Computed values

Calculations on C2 Mo1 V1 [P-3m1] with LDA+SOC yield a cell volume V (Z = 1) of 38.25 Å³.
Calculations on In1 N6 Y5 [P2/m] with PET-MAD-S 1.6 (machine-learned potential) yield a cell volume V of 172.6 Å³ and a number of formula units Z of 1.
With PET-OMat-S (machine-learned potential), we obtain for Bi1 Hg1 P1 Sn1 [I2<sub>1</sub>2<sub>1</sub>2<sub>1</sub>] a cell volume V of 519.6 Å³ and a number of formula units Z of 4.
Calculations on Sr2SnO2SeS [Cm] with SevenNet-l3i5 (machine-learned potential) yield a cell volume V (Z = 2) of 298.7 Å³.
With r²SCAN+rVV10, we obtain for Au1 O1 [P2<sub>1</sub>/c] a cell volume V (8 atoms) of 116.0 Å³ and a volume per atom of 14.50 Å³.
Calculations on L12 PtNi3 [Pm-3m] with SevenNet-0 (machine-learned potential) yield a cell volume V (Z = 1) of 48.55 Å³.
With PET-MAD-S 1.6 (machine-learned potential), we obtain for Ge3 Sn1 [P-4m2] a cell volume V of 104.0 Å³, a number of formula units Z of 1 and a volume per atom of 25.99 Å³.
Calculations on As2 Sb1 Sn3 [Fmm2] with r²SCAN+rVV10 yield a cell volume V (Z = 4) of 630.0 Å³.
With r2SCAN, we obtain for Ru1 Sn3 Y3 [C2/m] a cell volume V (28 atoms) of 703.1 Å³ and a volume per atom of 25.11 Å³.
Calculations on K5PS [P4/mmm] with BEEF-vdW yield a cell volume V (Z = 1) of 239.4 Å³.
Calculations on Ca5 H1 Sb3 [Pnma] with HSE06 yield a cell volume V of 994.7 Å³ and a number of atoms in the cell of 36.
With revPBE+D3, we obtain for cubic potassium zinc fluoride a cell volume V of 70.35 Å³ and a number of formula units Z of 1.